DFT results

At the PBEsol level, Ba2Sr2SiGeS8 (Pm) shows a cell volume of 356.7 Å³ and a number of formula units Z of 1.

At the rev-vdW-DF2 level, TaWS3Se (R3m) shows a cell volume V (hexagonal axes) of 344.4 Å³, a number of formula units Z of 3 and a volume per atom of 19.14 Å³.

According to LDA, tolbachite (CuCl2) (C2/m) has a conventional cell volume of 116.7 Å³ and a number of atoms in the cell of 6.

At the r²SCAN+rVV10 level, Ba8SrSb6 (R-3) shows a conventional cell volume (hexagonal axes) of 1953 Å³ and a number of atoms in the cell of 45.

At the MACE-MPA-0 (machine-learned potential) level, LuSb2O4Cl (P4/mmm) shows a conventional cell volume (8 atoms) of 121.8 Å³.

According to revTPSS, L12 Fe3Ge has a unit cell volume (4 atoms) of 46.12 Å³ and a volume per atom of 11.53 Å³.

According to HSEsol, Ta2C (R-3m) has a cell volume (hexagonal axes) of 122.6 Å³ and a number of atoms in the cell of 9.

According to PET-OMat-S (machine-learned potential), AlGaSSe2 (Pmm2) has a volume of the conventional unit cell (20 atoms) of 569.2 Å³.

At the revTPSS level, monoclinic CuF2 shows a cell volume V (6 atoms) of 70.74 Å³.

According to r²SCAN+rVV10, Y4AgHg3 (I4/mmm) has a conventional cell volume (16 atoms) of 394.4 Å³.

According to HSE06, Pt4Zn (I4/m) has a volume of the conventional unit cell (Z = 2) of 149.3 Å³ and a volume per atom of 14.93 Å³.

According to r2SCAN, Ag2CdSnSe2Te2 (C2) has a cell volume V of 494.8 Å³ and a number of formula units Z of 2.

At the r2SCAN level, Mg5Ag4Au (P4/mmm) shows a volume of the unit cell (Z = 1) of 179.0 Å³.

According to r2SCAN, LaPtGe (P6_3/mmc) has a conventional cell volume of 138.3 Å³ and a number of atoms in the cell of 6.

At the r2SCAN level, Zr6ZnSb2 (P-62m) shows a cell volume (Z = 1) of 197.7 Å³.

According to r²SCAN+rVV10, Ag2MnSe2 (P-3m1) has a conventional cell volume of 102.4 Å³ and a number of formula units Z of 1.

According to PET-OMat-S (machine-learned potential), Sc2NiSb (Amm2) has a unit cell volume (Z = 2) of 162.0 Å³.

According to SevenNet-0 (machine-learned potential), Na3AuO (Pm-3m) has a conventional cell volume of 99.86 Å³ and a number of formula units Z of 1.

At the r²SCAN+rVV10 level, Cs4SnCl6 (R-3c) shows a unit cell volume (hexagonal axes, 66 atoms) of 2417 Å³.

According to rVV10, hexagonal GeSb4Te7 has a volume of the unit cell of 397.4 Å³ and a number of atoms in the cell of 12.

At the PET-MAD-S 1.6 (machine-learned potential) level, AuCu2Ag (I-4m2) shows a cell volume of 116.7 Å³ and a number of formula units Z of 2.

According to PBE+D3(BJ), ordered W0.5Mo0.5S1.5Te0.5 (P3m1) has a volume of the unit cell of 227.1 Å³, a number of atoms in the cell of 12 and a volume per atom of 18.93 Å³.

At the HSE06+D3 level, AsTe2 (C2/m) shows a unit cell volume (Z = 8) of 736.1 Å³.

At the r²SCAN+rVV10 level, FeCl2 (P-6m2) shows a unit-cell volume (3 atoms) of 63.96 Å³.